Calculated properties

## MoSc₂Ge₂ (P4/mbm)
DFT (r2SCAN) results
energy above hull: 61 meV/atom
cohesive energy: 4.96 eV/atom
states at Fermi level: 0.37 per eV per atom
unenhanced Sommerfeld coefficient: 4.35 mJ/(mol K²)
density: 6.11 g/cm³

## PdCo₃ (P6̄m2)
DFT (r2SCAN) results
energy above hull: 91 meV/atom
cohesive energy: 4.49 eV/atom
states at Fermi level: 0.81 per eV per atom
unenhanced Sommerfeld coefficient: 7.64 mJ/(mol K²)
density: 9.83 g/cm³

## Ti₆GeSb₂ (P6̄2m)
DFT (r2SCAN) results
energy above hull: 0.0 meV/atom
cohesive energy: 4.73 eV/atom
states at Fermi level: 0.37 per eV per atom
unenhanced Sommerfeld coefficient: 7.92 mJ/(mol K²)
density: 6.19 g/cm³
formation energy with spin-orbit coupling: -0.607 eV/atom

## Ga₂Zn₁₀Y (Fmmm)
DFT (r2SCAN) results
energy above hull: 50 meV/atom
cohesive energy: 2.05 eV/atom
states at Fermi level: 0.26 per eV per atom
unenhanced Sommerfeld coefficient: 7.9 mJ/(mol K²)
density: 7.24 g/cm³

## Zn₂NbMg (P4/mmm)
DFT (r2SCAN) results
energy above hull: 79 meV/atom
cohesive energy: 2.87 eV/atom
states at Fermi level: 0.27 per eV per atom
unenhanced Sommerfeld coefficient: 2.56 mJ/(mol K²)
density: 6.34 g/cm³

## Mo₂Ti₄Si₃C₃ (C2/c)
DFT (r2SCAN) results
energy above hull: 122 meV/atom
cohesive energy: 6.24 eV/atom
states at Fermi level: 0.47 per eV per atom
unenhanced Sommerfeld coefficient: 13.2 mJ/(mol K²)
density: 5.47 g/cm³

## BiPd₂Zr₂ (P4/mbm)
DFT (r2SCAN) results
energy above hull: 108 meV/atom
cohesive energy: 4.95 eV/atom
states at Fermi level: 0.45 per eV per atom
unenhanced Sommerfeld coefficient: 5.30 mJ/(mol K²)
density: 9.94 g/cm³
formation energy with spin-orbit coupling: -0.544 eV/atom

## Sc2IrPt3Sn4 (P-4m2)
DFT (r2SCAN) results
energy above hull: 278 meV/atom
cohesive energy: 5.10 eV/atom
states at Fermi level: 0.56 per eV per atom
unenhanced Sommerfeld coefficient: 13.2 mJ/(mol K²)
density: 10.81 g/cm³
formation energy with spin-orbit coupling: -0.552 eV/atom

## Ga₆Ni₄La (P6̄m2)
DFT (r2SCAN) results
energy above hull: 51 meV/atom
cohesive energy: 4.08 eV/atom
states at Fermi level: 0.49 per eV per atom
unenhanced Sommerfeld coefficient: 12.6 mJ/(mol K²)
density: 7.97 g/cm³

## AlRh₄Mg₃ (R3̄m)
DFT (r2SCAN) results
energy above hull: 0.0 meV/atom
cohesive energy: 4.49 eV/atom
states at Fermi level: 0.39 per eV per atom
unenhanced Sommerfeld coefficient: 7.36 mJ/(mol K²)
density: 7.44 g/cm³

## In₄La₉ (I4/m)
DFT (r2SCAN) results
energy above hull: 23 meV/atom
cohesive energy: 3.90 eV/atom
states at Fermi level: 1.08 per eV per atom
unenhanced Sommerfeld coefficient: 33.1 mJ/(mol K²)
density: 6.42 g/cm³

## Cu₅SrAs₃ (Cmcm)
DFT (r2SCAN) results
energy above hull: 1 meV/atom
cohesive energy: 3.66 eV/atom
states at Fermi level: 0.34 per eV per atom
unenhanced Sommerfeld coefficient: 7.20 mJ/(mol K²)
density: 6.99 g/cm³

## GaZn₆Ir₂ (C2/m)
DFT (r2SCAN) results
energy above hull: 87 meV/atom
cohesive energy: 3.09 eV/atom
states at Fermi level: 0.30 per eV per atom
unenhanced Sommerfeld coefficient: 6.48 mJ/(mol K²)
density: 11.27 g/cm³
formation energy with spin-orbit coupling: -0.199 eV/atom

## Al₂ZnTi₅ (I4/mmm)
DFT (r2SCAN) results
energy above hull: 53 meV/atom
cohesive energy: 4.28 eV/atom
states at Fermi level: 0.97 per eV per atom
unenhanced Sommerfeld coefficient: 18.24 mJ/(mol K²)
density: 4.63 g/cm³

## Sn₂Ca₄F (I4/mmm)
DFT (r2SCAN) results
energy above hull: 89 meV/atom
cohesive energy: 3.68 eV/atom
states at Fermi level: 0.57 per eV per atom
unenhanced Sommerfeld coefficient: 9.45 mJ/(mol K²)
density: 3.60 g/cm³
formation energy with spin-orbit coupling: -1.430 eV/atom

## Cu₂TlRb₂F₇ (I4/mmm)
DFT (r2SCAN) results
energy above hull: 45 meV/atom
cohesive energy: 3.71 eV/atom
states at Fermi level: 0.16 per eV per atom
unenhanced Sommerfeld coefficient: 4.4 mJ/(mol K²)
density: 5.70 g/cm³
formation energy with spin-orbit coupling: -2.236 eV/atom